Calculated properties

With r²SCAN, we obtain for the lanthanum platinum silicide LaPt₂Si₃ (I4/mmm, #139) a first-neighbor distance r(Si–Si) of 2.34 Å, a distance between the nearest platinum and silicon atoms of 2.42 Å and a distance between the nearest lanthanum and silicon atoms of 3.20 Å.
Calculations on Zr₂₀.₅Hf₈.₅Al₅.₁O₆₅.₈ glass with r2SCAN+rVV10 (remark: a learned potential made the glass; this method failed its lab check; its conductivities tend to be low) yield an Allen–Feldman thermal conductivity κAF at 300 K of 0.957 W/(m·K) and an α(300 K) of 0.379 mm²/s.
With r2SCAN+rVV10, we obtain for the niobium bismuth antimonide NbBi₂Sb (P4/nmm, #129) a volume per atom of 27.5 A^3/atom.
Calculations on the thallium thulium indium chloride TlTmIn₂Cl₆ (R3̄, #148) with r2SCAN+rVV10 yield a splitting of the top two valence bands of 0.16 eV.
Calculations on Sr₂YPt₄Sn₃ intermetallic (P4̄m2, #115) with r²SCAN yield a reflectance (λ = 450 nm) of 41 %, a reflectance (λ = 550 nm) of 49 %, a reflectance (λ = 633 nm) of 49 % and a reflectance (λ = 650 nm) of 48 %.
With SevenNet-l3i5 (machine-learned potential), we obtain for Cu8Zn4Al7Ga (Fmm2) a VRH shear modulus G of 27.86 GPa, an aggregate Young's modulus Y (VRH) of 76.70 GPa, a highest phonon frequency at q = 0 for the cell used in the calculation of 337.7 cm⁻¹, an E_mix (ref. Cu₂ZnAl₂ and Cu₂ZnGa₂, both Pmmn) of -4.425 meV atom⁻¹, a Voigt-Reuss-Hill Poisson ratio ν_VRH of 0.376 and a longitudinal wave velocity of the polycrystalline aggregate of 4.936 km/s.
With r2SCAN with the coupling to phonons, we obtain for the molybdenum nickel boride Mo₃NiB₃ (Cmcm, #63) a r2SCAN Sommerfeld coefficient of 7.92 mJ/(mol K²).
With DFT-LDA, we obtain for hexagonal lanthanum oxide (shear strain of +3.6% between the [0001] and [11̄00] directions) a strain energy per atom of 4.478 meV atom⁻¹ and a stress in shear of 2.562 GPa.
Calculations on AgCu₃Au₃In intermetallic (P6̄m2, #187) (periodic 3/3 multilayer) with GGA-PBEsol (remark: doubtful: the k-mesh, or the interpolation on it, may be too coarse) yield a N(E) within ~0.4 eV of EF of 0.278 states/eV per atom.
With GGA-PBEsol, we obtain for the titanium hafnium antimonide TiHfSb (I4mm, #107) a wavenumber of the lowest-lying optical phonon at the Brillouin zone centre (negative if imaginary) of 145.8 cm⁻¹, an ab-plane electron-phonon resistivity at 300 K of 62.91 μΩ-cm, a c-axis ρe-ph at 300 K of 31.17 μΩ-cm, a λe-ph of 0.410 and a mean free path of electrons at 300 K of 3.221 nm.
With r²SCAN, we obtain for BaPtInSn2 (Imm2) a wavenumber of the lowest-lying optical phonon at the Brillouin zone centre (negative if imaginary) of 49.08 cm⁻¹.
Calculations on KNbSi₃O₉ (P6̄c2, #188) with r²SCAN yield a volume per atom of 14.0 A^3/atom.
With r2SCAN with HSE06 band edges, we obtain for an interstitial H atom (Hᵢ) in AgBiSCl₂ (Cmcm, #63) a zero-phonon line for hole capture in charge state 0 of 1.45 eV, a lattice relaxation energy for hole capture by the 0 charge state of 0.85 eV, a mean energy of the phonons coupled to hole capture by a centre of charge 0 of 14 meV, a lower limit on the Huang–Rhys factor for hole capture by a center of charge 0 of 61.7, a classical barrier for nonradiative hole capture in charge state 0 of 0.10 eV and a luminescence band maximum for radiative capture of a hole by the defect with charge 0 of 0.59 eV.
With r²SCAN, we obtain for the yttrium vanadium germanide YV₂Ge₂ (I4/mmm, #139) a reflectance (λ = 450 nm) of 48 %, a reflectance (λ = 550 nm) of 52 %, a reflectance (λ = 633 nm) of 53 % and a reflectance (λ = 650 nm) of 54 %.
Calculations on half-Heusler TiPtGe (biaxial ε∥ = -1.5%, (110) plane) with GW (G0W0 from PBE) yield a computed smallest valence-to-conduction band gap at the same k-point of 2.160 eV.
Calculations on In₃IrAu₂ intermetallic (P4/mmm, #123) (lattice fixed to that of Mg₃IrAu₂) with r²SCAN yield a wavenumber of the lowest-lying optical phonon at the Brillouin zone centre (negative if imaginary) of 59.12 cm⁻¹.
With GGA-PBEsol, we obtain for MgTiN2 (I41/amd) a N(E) within ~0.2 eV of EF of 0.028 states/eV per atom.
Calculations on the rubidium lead mercury iodide Rb₂PbHgI₆ (P1, #1) with r2SCAN+rVV10 yield an average QTAIM atomic volume of Rb of 31.4 Å³, an average QTAIM atomic volume of Pb of 27.9 Å³, an average QTAIM atomic volume of Hg of 27.6 Å³ and an average QTAIM atomic volume of I of 54.6 Å³.
Calculations on ErSi2 (P6/mmm) with r²SCAN yield a first-neighbor distance r(Si–Si) of 2.34 Å and a distance between the nearest erbium and silicon atoms of 3.05 Å.
With r²SCAN, we obtain for Y₂NiPt intermetallic (Pmc2₁, #26) an absorptive part of the interband relative permittivity at 0.5 eV of 35, an absorptive part of the interband relative permittivity at 0.75 eV of 47, an absorptive part of the interband relative permittivity at 1 eV of 37, an absorptive part of the interband relative permittivity at 1.25 eV of 29, an absorptive part of the interband relative permittivity at 1.5 eV of 25 and an absorptive part of the interband relative permittivity at 2 eV of 18.
With r2SCAN+rVV10, we obtain for the MoN(101̄1)/Mo(110) interface a work of separation of 4.90 J/m2, a work of adhesion (capped at twice the metal surface energy) of 4.90 J/m2, an equilibrium contact angle of 63.1 ° and a separation between the metal and substrate slabs of 1.71 Å.
Calculations on the magnesium rhodium tin silicide Mg₄Rh₂SnSi (P6̄m2, #187) with r²SCAN yield a density of states at the Fermi level of 0.25 per eV per atom.
Calculations on the potassium strontium plutonium oxide KSr₂PuO₅ (Immm, #71) with r²SCAN yield a distance between the nearest plutonium and oxygen atoms of 2.12 Å, a distance between the nearest strontium and oxygen atoms of 2.41 Å and a distance between the nearest potassium and oxygen atoms of 3.13 Å.
With r²SCAN, we obtain for Ti₄Al₂ON (P3̄m1, #164) a real permittivity ε′ at 633 nm of 3.3 and an imaginary part of the relative permittivity at 633 nm of 20.
Calculations on the platinum indium nitride Pt₆In₂N (Fm3̄m, #225) with HSE yield a computed band gap of 0.00 eV.
With r²SCAN, we obtain for brownmillerite Sr₂In₂O₅ (uniaxial strain ∥ [001]: +2%) a wavenumber of the lowest-lying optical phonon at the Brillouin zone centre (negative if imaginary) of 73.64 cm⁻¹, an average high-frequency dielectric constant of 3.869 and a n∞ (orientational average) of 1.967.
With r2SCAN+U, we obtain for Bi2MnSnO6 (R3) a Bi phonon band center of 99 cm⁻¹, a Mn phonon band center of 192 cm⁻¹, a Sn phonon band center of 206 cm⁻¹ and an O phonon band center of 377 cm⁻¹.
Calculations on the Ru 3d core level of TiRu3O8 (Immm) (reference: ruthenium, in space group 194) with r²SCAN yield an electron binding energy with the Fermi level taken as zero of 280.79 eV, a core-level shift of 0.79 eV, an initial-state contribution to the core-level shift of 1.04 eV and a core-hole screening contribution to the binding energy shift of -0.24 eV.
Calculations on ScTi₂Pd₂In₃ intermetallic (Amm2, #38) with r²SCAN yield a n(Sc 3d) per atom summed over filled states of 1.8, an EF-referenced center of mass of the occupied Sc 3d partial DOS of -2.19 eV, a n(Ti 3d) per atom summed over filled states of 2.8, an EF-referenced center of mass of the occupied Ti 3d partial DOS of -1.59 eV, a n(Pd 4d) per atom summed over filled states of 9.2 and an EF-referenced center of mass of the occupied Pd 4d partial DOS of -3.77 eV.
Calculations on Nd(HCO₂)₃ (neodymium formate) (R3m, #160) with r²SCAN yield a Pugh's ductility index (B/G) of 2.53, a longitudinal wave speed cL of 6.03 km/s, a shear sound velocity of 3.07 km/s, a Debye velocity of 3.44 km/s, a Debye temperature of 473 K and a κ_min of 1.4 W/(m·K).
Calculations on Sr₂OS (R3̄m, #166) (lattice fixed to that of Ba₂OS) with HSE yield a computed smallest valence-to-conduction band gap at the same k-point of 3.352 eV.
With r²SCAN, we obtain for the Heusler Co₂ZrSn (111) surface (terminated by a half-occupied layer of Co, with Sn beneath) a vacuum work function of 4.09 eV.